Calculated properties

crystal & space group & case & functional & result \\
\hline
Cd$_{2}$MgSe$_{4}$Zn & I$\bar{4}$, No. 82 & Al$_{Zn}$ center & r²SCAN+rVV10 with HSE06 band edges & transition level above valence band (+1/0) 2.20 eV; transition level below conduction band (+1/0) 0.03 eV \\
Ag$_{2}$CaO$_{6}$Se$_{2}$ & C2/m, No. 12 & - & r²SCAN shifted to the HSE06 gap & refractive index at 589 nm (at 27° from c) 1.95; refractive index at 589 nm (along b) 2.06; refractive index at 589 nm (at 54° from a) 2.17 \\